Computed values

Crystal  Space group  Theory  Result  lab value
tetragonal WSi2C3  No. 119  GGA-PBEsol  density ρ 6.811 g/cm³; ⟨dNN⟩ 1.918 Å; cell length a 3.102 Å; lattice constant c 13.99 Å; average W-site bond length (4 nearest neighbors) 2.038 Å  -
orthorhombic Bi2MoO6  No. 64  r²SCAN  density ρ 8.41 g/cm³; signed distance to the hull of all other phases (positive above) 59 meV/atom; cohesion energy 4.71 eV per atom  Bi2MoO6 (koechlinite, Pca21): density = 8.281 g/cm³ (X-ray density)